Compound; Space group; System; Method; Remark; Result; expt.
Li2BeSnTe4; Pc, no. 7; -; Meep, on r²SCAN+rVV10 with the gap of HSE06; -; "wire-grid polarisation extinction ratio for 248 nm light 48.8 dB; transmission of the wire grid at 248 nm 41 %"; -
Co3Pt13; Amm2, no. 38; -; r2SCAN; -; "Fermi-level density of states g(EF) in the presence of SOC 1.00 per eV per atom; cohesive energy per atom with spin-orbit coupling (SOC) 5.06 eV/atom"; -
hexagonal YFeO3; P63/mmc, no. 194; -; r²SCAN+U shifted to the HSE06 gap; -; "real part of the refractive index at 589 nm with the electric field perpendicular to c 2.15; index of refraction for c-polarized light (589 nm) 2.12"; -
MnNi2Cu; P4/mmm; -; r2SCAN; -; "plasma energy 5.58 eV; Fermi velocity vF (rms) 5.48 ×10⁵ m/s; resistivity–mean free path product (ρλ) 10.2 ×10⁻¹⁶ Ω m²; smallest intraband plasma frequency 5.38 eV; maximum Drude plasma frequency 5.68 eV; product of bulk resistivity and mean free path (ρ0λ) along the optimal axis 9.81 ×10⁻¹⁶ Ω m²"; -
SrPdH6; R-3m, no. 166; -; DSH; -; "computed smallest valence-to-conduction band gap at the same k-point 4.003 eV; median energy of optical transitions 6.636 eV"; -
Y2MoO5; Pnma, no. 62; -; r²SCAN+U; -; "vibrational free energy at 50 K 65 meV/atom; vibrational free energy at 100 K 64 meV/atom; vibrational free energy at 200 K 57 meV/atom; vibrational free energy at 298 K 42 meV/atom; vibrational free energy at 600 K -39 meV/atom; vibrational free energy at 1000 K -203 meV/atom"; -
rhombohedral AlF3(01-12)/ferroelectric orthorhombic HfO2(100) junction; -; -; r²SCAN+rVV10; -; "work per unit area to separate the interface into two free surfaces 1.72 J/m2; shortest distance across the interface 1.83 Å; interface dipole 1.82 eV"; -
CsAgO(001) slab; I4/mmm, no. 139; outermost layer CsAgO, subsurface CsAgO; r²SCAN+rVV10; -; E_surf 0.32 J/m2; -
MnFe3B4; Pm, no. 6; neutral missing Fe atom, Wyckoff 1a, (x, y, z) = (0.26, 0, 0.5), Fe-rich chemical potentials; r2SCAN; -; "unrelaxed defect formation energy 1.97 eV; total magnetic moment change ΔM -3.2 Bohr magnetons"; -
Ti6AlAs2; P-62m, no. 189; -; r2SCAN; -; cell volume per atom 16.3 Å³/atom; -
Pt2Co4AlGa5; I4/mmm, no. 139; -; SevenNet-l3i5 (machine-learned potential); -; lowest zone-center optical phonon frequency (negative if imaginary) 38.30 cm-1; -
SrIrGe3; I4mm; (101) surface, ending in Ge over Ge and Ir; r2SCAN; -; work function φ 4.63 eV; -
Ta2RhAu; Pmmm; -; r2SCAN; -; "plasma energy 5.98 eV; Fermi velocity vF (rms) 5.95 ×10⁵ m/s; resistivity–mean free path product (ρλ) 8.61 ×10⁻¹⁶ Ω m²; smallest intraband plasma frequency 5.71 eV; maximum Drude plasma frequency 6.12 eV; product of bulk resistivity and mean free path (ρ0λ) along the optimal axis 7.72 ×10⁻¹⁶ Ω m²"; -
V5Al2; C2/m, no. 12; -; r2SCAN; -; net magnetic moment μ 0.00 μB per atom; -
In2Al2P3Sb; R3m, no. 160; +2% (11-20) biaxial strain; PBEsol; -; lowest zone-center optical phonon frequency (negative if imaginary) 42.69 cm-1; -
Pt2As2O7; Fd-3m, no. 227; -; HSE06; -; "computed minimum direct band gap 2.27 eV; bandgap calculated with spin–orbit coupling (SOC) 1.89 eV; computed lowest direct bandgap including spin-orbit interaction 2.29 eV"; -
Cs2ReI4Cl2; C2/m, no. 12; -; HSE06; -; computed VBM–CBM gap 2.26 eV; -
Y4Ni3Ga; Pmm2, no. 25; -; r2SCAN; -; "absorption cross section per unit volume of a small sphere in water from 400 to 700 nm 20 μm²/μm³; absorption cross section per unit volume of a small sphere in water from 700 to 1350 nm 5.3 μm²/μm³"; -
Sr2PtAlO6; R-3m; -; r2SCAN; -; ρ_calc 6.70 g/cm³; -
CaIrO3-type Al2O3; Cmcm; -; r²SCAN shifted to the HSE06 gap; -; "static index of refraction (electronic only) 1.77; high-frequency dielectric constant 3.13; real refractive index (589 nm) 1.78; Δn (long-wavelength limit) 0.025; optical birefringence at 589 nm 0.026; Abbe value 83"; "Al2O3 (amorphous): electronic permittivity 3.2; Al2O3 (sapphire, R-3c): refractive index 1.76 (visible), size of the birefringence 0.008 (single crystal, at 1053 nm)"
AgCuIn2Se4; I-4, no. 82; at a pressure of 4 GPa; HSE06; -; "unit cell dimension a 5.843 Å; lattice parameter c 11.65 Å; ρ_calc 5.987 g/cm³; average nearest-neighbor distance 2.464 Å; Se-site bond length averaged over the 4 nearest neighbours 2.530 Å"; -
Ba2Pt3Ga; Pmm2, no. 25; -; r2SCAN; -; "bare intraband plasma frequency ħω_p 3.23 eV; lowest bare plasma energy over all polarisations 2.56 eV; position of the lowest plasmon resonance 6.83 eV; percentage of solar radiation absorbed by an opaque slab 54 %; fraction of daylight transmitted by a 10-nm-thick film 35 %; energy width ΔE of the hyperbolic window 0.00 eV"; -
KVO2(SO4)·3H2O(010) slab; P21, no. 4; outermost layer a half-occupied layer of H, subsurface OH, K, O, O, H, O, O, VS, O, O, O2H2, 2 H and OH and, on the other side, outermost layer a half-occupied layer of H, subsurface O2H2, O, O, VS, O, O, H, O, O, K, OH, 2 H and O2H2; r2SCAN; -; "mean specific surface energy 0.35 J/m2; mean surface stress (fxx + fyy)/2 (tension positive) -0.1 N/m"; -
ZrSnTe4; Cmc21, no. 36; at a pressure of 1.5 GPa; HSE06; -; computed VBM–CBM gap 0.51 eV; -
thiogallate-type CdAl2S4; -; -; r2SCAN; -; electron effective mass 0.30 m0; -
Cd2BeO3(100) slab; Cmc21, no. 36; outermost layer BeO, subsurface O and, on the other side, outermost layer O, subsurface Cd; r2SCAN; -; "mean specific surface energy 0.98 J/m2; mean surface stress (fxx + fyy)/2 (tension positive) -0.2 N/m"; -
Ba2Ir2In3; C2/m, no. 12; -; r2SCAN; -; "average net Bader charge per Ba atom 1.18 e; average net Bader charge per Ir atom -1.36 e; average net Bader charge per In atom 0.12 e"; -
Zr3AlN; -; film with its surfaces parallel to the (110) planes, thickness ≈ 10 Å, Ga substituted for the outermost Al; PBEsol; -; computed VBM–CBM gap 0.00 eV; -
Pr3OsO7(001) slab; Cmcm, no. 63; outermost layer 2 O, subsurface PrOs, from the bulk band edges; r2SCAN; 4f levels left out; surface electron affinity (EA) 3.78 eV; -
BaPuO3; Pm-3m; -; r2SCAN; -; heat of formation -3.29 eV/atom; BaPuO3 (phase not stated): formation enthalpy -1654.2 kJ/mol (single crystal, 298 K, calorimetry)
CsYIn2Cl6; R3; -; PBEsol; -; static dielectric constant κ 11.8; -
Ca4Cu4SbAs3; I4mm, no. 107; at a pressure of 5 GPa; HSE06; -; cell volume per atom 19.3 Å³/atom; -